ZnFeAlO4 (space group Imma) by r2SCAN+U shifted to the HSE06 gap → refractive index at long wavelengths 1.96, electronic permittivity 3.85, refractive index at 589 nm 2.02, birefringence at long wavelengths 0.056, birefringence at 589 nm 0.065, Abbe number 23
Rb3CoF6 (space group P-1) by r2SCAN+U shifted to the HSE06 gap → refractive index at long wavelengths 1.48, electronic permittivity 2.18, refractive index at 589 nm 1.49, birefringence at long wavelengths 0.016, birefringence at 589 nm 0.018, Abbe number 48
LiLa3SiS7 (space group P63) by r2SCAN shifted to the HSE06 gap → refractive index at long wavelengths 2.46, electronic permittivity 6.05, refractive index at 589 nm 2.60, birefringence at long wavelengths 0.011, birefringence at 589 nm 0.015, Abbe number 14
Cs3TaF8 (space group P63mc) by r2SCAN shifted to the HSE06 gap → refractive index at long wavelengths 1.52, electronic permittivity 2.30, refractive index at 589 nm 1.53, birefringence at long wavelengths 0.007, birefringence at 589 nm 0.007, Abbe number 79